Crystal  Symmetry  Case  Functional  Result
TiGeO₄  I4̄m2, tetragonal  -  PBEsol  C33 249.8 GPa; C44 58.12 GPa; polycrystalline Poisson's ratio ν (Hill average) 0.339; longitudinal sound velocity vl (polycrystalline) 7.867 km s⁻¹; isotropic aggregate VS 3.886 km s⁻¹; Debye temperature from elastic wave velocities 583.3 K
NpCl4  C2/m  -  r2SCAN+rVV10 shifted to the HSE06 gap  n(0) 1.97; high-frequency dielectric constant 3.87; index of refraction at 589 nm 2.04; long-wavelength Δn 0.159; birefringence (λ = 589 nm) 0.193; Abbe's number 14
Y2ScGaN  P4/mmm  -  PET-MAD-S 1.6 (machine-learned potential)  lowest zone-center optical phonon frequency (negative if imaginary) 104.6 cm^-1
CaZr₂Pd₃  P4/mmm, tetragonal  -  r2SCAN  maximum ρλ over the transport axes 24.4 ×10⁻¹⁶ Ω m²
K₃BP₂  C2/c, monoclinic  -  r2SCAN+rVV10 shifted to the HSE06 gap  calculated E_onset − Eg 0.43 eV; absorption threshold for vertical transitions at α = 10 μm⁻¹ 2.96 eV; optical absorption coefficient for vertical transitions at a wavelength of 589 nm 0.00 per μm; theoretical maximum power conversion efficiency of a 0.5 μm thick solar cell from direct absorption 5.8 %
Mo₆RhAl  Pm3̄, cubic  -  r2SCAN  mean atomic volume 15 Å^3/atom
ZrZnIn  C2/m  -  r2SCAN  DOS at EF 0.50 per eV per atom
MgCdS₂ (010) surface  Pmmn, orthorhombic  13.2 Å thin film  SCAN+rVV10  surface ionization potential 5.6 eV